HSE run on Bi2Pa2NpHfO12 (space group Pm) (remark: the magnetic order is undecided) finished: largest site-resolved magnetic moment = 2.58 Bohr magnetons, magnetic polarization J = 0.15 T, energy of the lowest non-ferromagnetic order relative to the ferromagnetic state = 0.0 meV per magnetic atom
r²SCAN run on Cu2TcBr6 (space group No. 14) finished: largest site-resolved magnetic moment = 2.06 Bohr magnetons, magnetic polarization J = 0.00 T, energy of the lowest non-ferromagnetic order relative to the ferromagnetic state = -23 meV per magnetic atom
r²SCAN run on MnGeO4 (space group No. 31) finished: largest site-resolved magnetic moment = 2.42 Bohr magnetons, magnetic polarization J = 0.00 T, energy of the lowest non-ferromagnetic order relative to the ferromagnetic state = -30 meV per magnetic atom
r²SCAN run on CrFe3B2 (space group No. 42) finished: largest site-resolved magnetic moment = 2.46 Bohr magnetons, magnetic polarization J = 1.54 T, absolute spin polarisation at the Fermi level = 27 %, energy of the lowest non-ferromagnetic order relative to the ferromagnetic state = 19 meV per magnetic atom
HSEsol run on GdIn12Al3F24 (space group No. 69) (remark: the magnetic order is undecided) finished: largest site-resolved magnetic moment = 6.83 Bohr magnetons, magnetic polarization J = 0.11 T, energy of the lowest non-ferromagnetic order relative to the ferromagnetic state = 0.0 meV per magnetic atom